DFT results

[HSE06] Cu2IrCo3Ba2 in Pm (remark: doubtful): unit cell volume = 179.4 Å³, number of atoms in the cell = 8, volume per atom = 22.42 Å³
[PBE] rocksalt MnTe in Fm-3m (remark: not the ground state): conventional cell volume (8 atoms) = 189.3 Å³, volume per atom = 23.66 Å³
[HSE06] Ag3ZnBa in I4mm: unit cell volume (10 atoms) = 249.0 Å³
[PET-OMAD-S (machine-learned potential)] In2NP in Cm: volume of the conventional unit cell = 320.4 Å³, number of atoms in the cell = 16